First-principles data

At the r2SCAN+U level, Cu3MnV4O14 [P1] shows an asymptotic Curie temperature of -26 K. At the DFT-PBEsol level, Cd2SnSiP4 [I-4] (-2.4% biaxial strain in the (110) plane) (remark: without LO-TO splitting) shows an ω_max(Γ) of 480 cm^-1. At the DFT-r2SCAN level, AgNi2Te3 [P-3m1] shows an unscreened free-electron (Drude) plasma energy of 2.01 eV, a minimum unscreened plasma energy over polarizations of 1.42 eV, a lowest plasmon excitation energy of 16.70 eV, a −Re(ε)/Im(ε) at a wavelength of 633 nm of 0.13, a solar absorptance of an opaque sample of 44 % and a luminous transmittance T_lum for a 10 nm thin film of 23 %. At the r2SCAN+rVV10 shifted to the HSE06 gap level, C4H8F4MoN2O4Zn [P3_121] shows a refractive index n (λ → ∞) of 1.71, a high-frequency relative permittivity of 2.91, a refractive index at a wavelength of 589 nm of 1.73, a zero-frequency electronic birefringence Δn(0) of 0.048, a refractive-index anisotropy at 589 nm of 0.057 and an Abbe number of 33. According to r2SCAN + SOC, conduction-band electrons in suredaite (PbSnS3) (remark: The undoped crystal's own electrons and holes change the coefficient by 10 μV/K or more up to 10¹⁸ per cm³ at 900 K, and the second set's often at heavier doping and lower temperature too. Those values hang on the gap, and on giving electrons and holes the same relaxation time. r2SCAN usually makes a gap too narrow. HSE06 gives these bands a gap of 1.56 eV) has a max. power factor/τ (T = 300 K) of 19 ×10¹⁰ W/(m K² s), a max. power factor/τ (T = 600 K) of 42 ×10¹⁰ W/(m K² s) and a max. power factor/τ (T = 900 K) of 55 ×10¹⁰ W/(m K² s). According to r2SCAN+rVV10, C14H20CoSi2 [P2_1] has a K/G of 1.77, a vl of 3.57 km/s, a transverse acoustic velocity of 2.02 km/s, an average sound velocity of 2.25 km/s, a Debye characteristic temperature of 318 K and a minimum lattice thermal conductivity of 0.95 W/m·K. According to r2SCAN and r2SCAN+rVV10, AgIn3P2Te2 [P-4m2] has a frequency of the highest polar LO mode of 316 cm^-1. According to DFT-r2SCAN, Zr2TaFe [P4mm] has an ε1 at 633 nm of -4.9 and an ε″(633 nm) of 25. At the r2SCAN+rVV10 with HSE06 band edges level, KF(100) on a MgS(100) substrate, fit 2 shows a ΔEv (KF relative to MgS) of -4.50 eV and a ΔEc (KF relative to MgS) of 0.0613 eV. At the DFT-r2SCAN level, BaTiV2O8 [P-3m1] shows a frequency of the highest polar LO mode of 985 cm^-1. At the DFT-r2SCAN level, CaY2Pt3 [P4/mmm] (on the lattice of CaSc2Pt3) shows a mean nearest-neighbour (NN) spacing of 2.884 angstrom and an average nearest-neighbor distance at the 8-coordinate Y site of 2.891 angstrom. According to DFT-r2SCAN, the 119Sn Mössbauer spectrum of SrCaHfSnO6 [F-43m] has an isomer shift at Sn nuclei (CaSnO3 or SnO2 standard) of -0.05 mm/s and a Sn quadrupole splitting of 0.00 mm/s. According to DFT-r2SCAN, Nb6Al7 [R-3m] has a CIELAB lightness of 79, a CIELAB red-green coordinate a* of 0.00, a colour coordinate b* of 2 and a chroma C* of 2. According to r2SCAN+rVV10, La2Br5 [P2_1/m] (for T = 600 K) has a frequency below which phonons contribute 50% of κL in 100 nm grains of 34 cm^-1 and a frequency below which phonons contribute 90% of κL in 100 nm grains of 92 cm^-1. At the DFT-r2SCAN level, Cs2CuTaSe4 [Fddd] shows a crystallographic density Dx of 5.00 g cm⁻³, an energy relative to the most stable decomposition products of 7 meV atom⁻¹ and an E_coh per atom of 4.09 eV/atom. According to DFT-r2SCAN, Hf4CuAg [P4/mmm] has an elastic tensor component C11 of 206 GPa, an elastic tensor component C12 of 68.0 GPa, an elastic tensor component C13 of 97.5 GPa, an elastic tensor component C33 of 163 GPa, an elastic tensor component C44 of 73.7 GPa and an elastic tensor component C66 of 47.7 GPa.